* Si3Y4Zn in Pmm2, #25: r2SCAN bulk modulus K 84 GPa
* Cu2GeHgSe2Te2 in C2, #5: r2SCAN+rVV10 bulk modulus K 60 GPa
* Co2Fe4MnPd in P4/mmm, #123: MACE-MPA-0 (machine-learned potential) bulk modulus K 166 GPa
* Au3Nb2 in I4/mmm, #139: r2SCAN bulk modulus K 179 GPa